DFT results

compound, space group, system, functional, remark, result
cubic MgHfPdAu, No. 216, -, r²SCAN, -, real part of the dielectric function at 633 nm -4.5; ε_2 at 633 nm 6.1
cubic NbCoRuZn, No. 216, -, r²SCAN, -, elastic constant C11 279 GPa; elastic constant C12 162 GPa; elastic constant C44 108 GPa
monoclinic Ti₈CuBi₂, No. 12, -, r²SCAN, -, density of electronic states at ε_F 0.69 per eV per atom
monoclinic Cs₂Al₂As₂S, No. 12, -, r²SCAN, -, ΔE_f -1.0 eV per atom
CuIrSnS4, Imma, -, GGA-PBEsol, -, transverse wave speed c_T in a polycrystalline solid 2.723 km s⁻¹; Debye temperature Θ_D from the average sound velocity 342.6 K
monoclinic CdSn₆ZnO₈, No. 6, -, OFR2, -, N(E) within ~0.4 eV of E_F 0.138 states/eV per atom
monoclinic erbium orthoniobate, -, -, r²SCAN, -, valence-band separation E_v1 − E_v2 0.09 eV
Rb3LaPm2Te6, C2/m, -, r2SCAN+rVV10, -, ΔE_f -1.7 eV per atom
cubic Y₂PtAg, No. 225, -, r²SCAN, -, 4d orbital population per Y atom (occupied states) 2.1; E_F-referenced center of mass of the occupied Y 4d partial DOS -2.45 eV; 5d orbital population per Pt atom (occupied states) 9.0; E_F-referenced center of mass of the occupied Pt 5d partial DOS -3.42 eV; 4d orbital population per Ag atom (occupied states) 9.7; E_F-referenced center of mass of the occupied Ag 4d partial DOS -5.51 eV
ScW2Al4, I4/mmm, -, r²SCAN, -, bulk modulus K 157 GPa
Mo2Be3B2, C2/m, -, r²SCAN, -, ρ × λ (worst axis) 19.8 ×10⁻¹⁶ Ω m²
triclinic Na₂InSbI₃Br₃, No. 1, -, rev-vdW-DF2, -, hole effective mass (harmonic mean over directions) 0.422 mₑ
monoclinic C₁₀H₁₈P₂Pb, No. 15, -, r2SCAN+rVV10, -, E above hull 129 meV atom⁻¹; cohesive energy E_c 4.23 eV per atom; mass density 2.25 g/cm3; energy of formation including the spin-orbit interaction -0.058 eV per atom
tetragonal La₄Sc, No. 87, -, HSE06, -, calculated band-gap energy 0.0 eV
Cu3BO3, R-3c, "temperature: 600, bands: hse06, carriers: holes, doping: 19", phonons at Γ and the response to a field (r2SCAN+U), -, static dielectric constant used in AMSET 7.1; effective polar-optical-phonon (POP) energy 29 meV
LuN, Fm-3m, holes, r2SCAN with spin–orbit coupling, "The undoped crystal's own electrons and holes change the coefficient by 10 μV/K or more up to 10¹⁹ per cm³ at 300 K, up to 10²⁰ at 600 K and up to 10²⁰ at 900 K, and the second set's often at heavier doping and lower temperature too. Those values, of which some even have their sign reversed, hang on the gap, and on giving electrons and holes the same relaxation time. r2SCAN usually makes a gap too narrow", "S (600 K, doping 1e+18 cm⁻³) -99 uV/K; S (600 K, doping 1e+19 cm⁻³) 20 uV/K; S (600 K, doping 1e+20 cm⁻³) 194 uV/K; S (600 K, doping 1e+21 cm⁻³) 70 uV/K"